Computed values

MnCl$_{2}$·H$_{2}$O in Pnma; r2SCAN+U+rVV10; field gradient Vzz (Mn): -2.28 ×10²¹ V/m²; field gradient's asymmetry (Mn): 0.45; quadrupole coupling size (Mn): 18.2 MHz; highest NQR line (Mn): 5.27 MHz; field gradient Vzz (O): -16.0 ×10²¹ V/m²; field gradient's asymmetry (O): 0.61
Zr9Al4O3 in P63/mmc; r2SCAN meta-GGA; field gradient Vzz (O): -1.01 ×10²¹ V/m²; field gradient's asymmetry (O): 0.02; quadrupole coupling size (O): 0.625 MHz; highest NQR line (O): 0.188 MHz
Ba3PtAs in P21/c; r2SCAN+rVV10; field gradient Vzz (As): 2.25 ×10²¹ V/m²; field gradient's asymmetry (As): 0.45; quadrupole coupling size (As): 16.9 MHz; highest NQR line (As): 8.74 MHz
AuSiF$_{6}$ in P$\bar{1}$; r2SCAN meta-GGA; field gradient Vzz (Si): -4.41 ×10²¹ V/m²; field gradient's asymmetry (Si): 0.03
Rb$_{2}$TcCl$_{2}$F$_{4}$ in C2/m; r2SCAN meta-GGA; field gradient Vzz (Rb): -3.08 ×10²¹ V/m²; field gradient's asymmetry (Rb): 0.44; quadrupole coupling size (Rb): 9.93 MHz; highest NQR line (Rb): 5.12 MHz; field gradient Vzz (Tc): 9.95 ×10²¹ V/m²; field gradient's asymmetry (Tc): 0.24
Mg2CuAu4 in I4/mmm; r2SCAN meta-GGA; field gradient Vzz (Mg): 1.54 ×10²¹ V/m²; field gradient's asymmetry (Mg): 0.01; quadrupole coupling size (Mg): 7.43 MHz; highest NQR line (Mg): 2.23 MHz; field gradient Vzz (Cu): -2.28 ×10²¹ V/m²; field gradient's asymmetry (Cu): 0.00
NbPd6Cu5 in Cmmm; r2SCAN meta-GGA; field gradient Vzz (Nb): 1.92 ×10²¹ V/m²; field gradient's asymmetry (Nb): 0.28; quadrupole coupling size (Nb): 14.9 MHz; highest NQR line (Nb): 2.46 MHz
Hf3CoCu2Al3 in P-62m; r2SCAN meta-GGA; field gradient Vzz (Hf): -13.5 ×10²¹ V/m²; field gradient's asymmetry (Hf): 0.23; quadrupole coupling size (Hf): 1102 MHz; highest NQR line (Hf): 235 MHz; field gradient Vzz (Co): -2.88 ×10²¹ V/m²; field gradient's asymmetry (Co): 0.00
GdTaSi in P4/nmm; r2SCAN meta-GGA; field gradient Vzz (Gd): -8.04 ×10²¹ V/m²; field gradient's asymmetry (Gd): 0.00; quadrupole coupling size (Gd): 247 MHz; highest NQR line (Gd): 124 MHz; field gradient Vzz (Ta): 3.37 ×10²¹ V/m²; field gradient's asymmetry (Ta): 0.00
RbPtNpS$_{3}$ in Cmcm; r2SCAN+rVV10; field gradient Vzz (Rb): 3.45 ×10²¹ V/m²; field gradient's asymmetry (Rb): 0.14; quadrupole coupling size (Rb): 11.1 MHz; highest NQR line (Rb): 5.58 MHz
RbZnIF$_{2}$ in Cmcm; r2SCAN+rVV10; field gradient Vzz (Rb): -2.20 ×10²¹ V/m²; field gradient's asymmetry (Rb): 0.11; quadrupole coupling size (Rb): 7.09 MHz; highest NQR line (Rb): 3.55 MHz; field gradient Vzz (Zn): 2.99 ×10²¹ V/m²; field gradient's asymmetry (Zn): 0.64
La$_{3}$PtBi in Cmcm; r2SCAN+rVV10; field gradient Vzz (Bi): -2.73 ×10²¹ V/m²; quadrupole coupling size (Bi): 27.9 MHz; highest NQR line (Bi): 4.61 MHz